First-principles data

r²SCAN, harmonic predicts that SrTiN2 (P4/nmm, tetragonal) has a r2SCAN ratio of the top to the bottom of the first phonon gap (1 if gapless) of 1, a zero-point energy EZP from r2SCAN phonons of 65.0 meV atom⁻¹ and a r2SCAN vibrational entropy at 298 K of 81.6 J/(mol K).
r²SCAN+rVV10, harmonic gives K4P2O6·4H2O (Cc) a r2SCAN ratio of the top to the bottom of the first phonon gap (1 if gapless) of 1.04, a zero-point energy EZP from r2SCAN phonons of 150.3 meV atom⁻¹ and a r2SCAN vibrational entropy at 298 K of 434 J/(mol K).
r²SCAN, harmonic gives stannite Cu2ZnSiTe4 (I-42m, tetragonal) a r2SCAN ratio of the top to the bottom of the first phonon gap (1 if gapless) of 1.74, a zero-point energy EZP from r2SCAN phonons of 27.1 meV atom⁻¹ and a r2SCAN vibrational entropy at 298 K of 309.6 J/(mol K).
r²SCAN, harmonic predicts that Ti2CuGe4 (Cmcm) has a r2SCAN ratio of the top to the bottom of the first phonon gap (1 if gapless) of 1, a zero-point energy EZP from r2SCAN phonons of 34.4 meV atom⁻¹ and a r2SCAN vibrational entropy at 298 K of 210.7 J/(mol K).
r²SCAN, harmonic gives Cu2MgSiS4 (Pmn21) a r2SCAN ratio of the top to the bottom of the first phonon gap (1 if gapless) of 1.04, a zero-point energy EZP from r2SCAN phonons of 45.7 meV atom⁻¹ and a r2SCAN vibrational entropy at 298 K of 217.6 J/(mol K).
r²SCAN, harmonic predicts that Rb2CdGeTe4 (I-42m, tetragonal) has a r2SCAN ratio of the top to the bottom of the first phonon gap (1 if gapless) of 1.06, a zero-point energy EZP from r2SCAN phonons of 17.7 meV atom⁻¹ and a r2SCAN vibrational entropy at 298 K of 392.0 J/(mol K).
r²SCAN, harmonic predicts that Y2Ga3Si (Pmm2, orthorhombic) has a r2SCAN ratio of the top to the bottom of the first phonon gap (1 if gapless) of 1.13, a zero-point energy EZP from r2SCAN phonons of 32.3 meV atom⁻¹ and a r2SCAN vibrational entropy at 298 K of 201.6 J/(mol K).
r²SCAN+rVV10, harmonic gives ZnBe3Te4 (P3m1, trigonal) a r2SCAN ratio of the top to the bottom of the first phonon gap (1 if gapless) of 1.19, a zero-point energy EZP from r2SCAN phonons of 44.4 meV atom⁻¹ and a r2SCAN vibrational entropy at 298 K of 242.4 J/(mol K).